DFT results

compound; space group; functional; result
ScAuSi; P-6m2; DFT-r2SCAN; net magnetic moment 0.00 μB per formula unit
EuCo2Ge2; I4/mmm; PBEsol+SOC; total magnetic moment per formula unit 6.82 μB